DFT results

[r²SCAN+rVV10] Tl6GeI10 (P-31c, no. 163): unit cell volume (Z = 2) = 1247 Å³
[DFT (r2SCAN)] NiLuP (I4_1md, no. 109): volume of the conventional unit cell = 191.0 Å³, number of formula units Z = 4